compound, space group, theory, result
KRbMg2P2, P4mm, PET-OMat-S (machine-learned potential), unit-cell volume 159.0 Å³; number of formula units Z 1
hexagonal intermetallic LaYNi4Ga2, P-6m2, HSE06, unit-cell volume (8 atoms) 137.5 Å³; volume per atom 17.18 Å³
cubic ordered PuSe0.75S0.25, Pm-3m, PBEsol, unit-cell volume (8 atoms) 186.6 Å³
yellow-phase CsSnI3, Pnma, PBEsol, unit-cell volume 853.8 Å³; number of formula units Z 4; volume per atom 42.69 Å³
hexagonal B2NAs, P-6m2, vdW-DF2, unit-cell volume (Z = 1) 60.09 Å³
tetragonal beryllium magnesium zinc telluride (BeMgZn2Te4), P-42m, TM, unit-cell volume 219.9 Å³; number of atoms in the cell 8
tetragonal zirconium nitride fluoride, P4/nmm, revPBE, unit-cell volume (6 atoms) 76.27 Å³
tetragonal molybdenum palladium telluride (MoPd5Te), P4/mmm, r2SCAN, unit-cell volume 121.2 Å³; number of formula units Z 1